compound & symmetry & case & method & remark & calculated energy band gap [eV] \\
\hline
BaMgTe$_2$ & Pnma & - & HSE & - & 1.95 \\
La$_2$Zn$_2$AsSbO$_2$ & P4mm & - & DFT-LDA & doubtful: the gap is so narrow that the bands may be crossed or inverted & 0.08 \\
Ag$_2$ZnPbS$_4$ & I$\bar{4}$ & -1.5% biaxial strain parallel to (001), zero out-of-plane strain & HSE & - & 0.83 \\
MgLa$_2$N & P6$_3$/mmc & at the lattice parameters of MgSc$_2$N & AM05 & - & 0.00 \\
Ag$_2$AuPSe$_4$ & I$\bar{4}$ & - & HSE & - & 0.84 \\
spinel CdIn$_2$O$_4$ & - & with r2SCAN cell and atomic positions & HSE & - & 2.52 \\
vacancy-ordered double perovskite Rb2SnBr6 & Fm-3m & - & GW (G₀W₀@r²SCAN) & - & 3.51 \\
Ti$_3$ON$_3$ & I$\bar{4}$3m & - & HSE & - & 0.00 \\